Simulation summary

According to HSE06, HgInF (P4/nmm) has a calculated band gap of 0.00 eV.
According to r2SCAN+rVV10, RbCaRhCl6 (P312) has a calculated band gap of 2.28 eV.
At the WC level, InSH (P-6m2) (on the lattice of ScSH) shows a calculated band gap of 0.00 eV.
In the lab, Sb2Se3 (Pnma) shows a band gap of 1.2 eV (300 K). According to HSE06, rhombohedral Sb2Se3 (R-3m) has a calculated band gap of 0.32 eV.
At the revTPSS level, Ca2PdCu (Fm-3m) shows a calculated band gap of 0.00 eV.
According to HSE06, Ag2Cr3TaS8 (P1) has a calculated band gap of 1.53 eV.
According to HSE12s, the (010) surface of Sc7Co2S2 (Imm2) (13.5 Å film) has a calculated band gap of 0.00 eV.
At the HSE06 level, K2MgSe2 (Ibam) shows a calculated band gap of 3.42 eV.
According to HISS, Hf2Ta2CN2 (Imm2) has a calculated band gap of 0.00 eV.
According to HSE06, TmInSnBr6 (P312) (remark: 4f levels left out) has a calculated band gap of 3.49 eV.
At the HSE06 level, Bi2OF4 (C2/c) shows a calculated band gap of 5.72 eV.
At the r²SCAN level, CsMg4Pb2 (R-3m) shows a calculated band gap of 0.00 eV.
According to HSE06, TlSnPS4 (Pna21) has a calculated band gap of 2.22 eV.
At the HSE06 level, C19H20O (Cmc21) shows a calculated band gap of 4.38 eV.
According to HSE06, the (100) surface of Ni3Cu (Imm2) (3.7 Å film) has a calculated band gap of 0.00 eV.
According to r2SCAN+rVV10, Ca2SCl2 (R-3m) has a calculated band gap of 4.11 eV.
According to HSE06, Co2NiPt6 (Fmmm) has a calculated band gap of 0.00 eV.
Measurements on LaMnO3 (Pnma) find a band gap of 1.1 eV (approximate value). At the HSE06 level, orthorhombic LaMnO3 shows a calculated band gap of 0.00 eV.
According to HSE06, LaZrScSi (Amm2) (1 + 1 superlattice) has a calculated band gap of 0.00 eV.
According to PBEsol, CdTa2Mo (P4/mmm) has a calculated band gap of 0.00 eV.
According to HSE06, K3PmBi2Se6 (C2/m) (remark: 4f levels left out) has a calculated band gap of 2.59 eV.
At the HSE06 level, Sc4CSeS2 (P2/m) shows a calculated band gap of 0.00 eV.
At the r2SCAN+U level, KCuO (Cmcm) shows a calculated band gap of 1.75 eV.
According to HSE06, Ba3SrCa2Mo2O12 (P-4m2) has a calculated band gap of 3.44 eV.